Computed values

At the r2SCAN level, NaAcF4 (P4/mmm) shows an E_form of -3.97 eV atom⁻¹.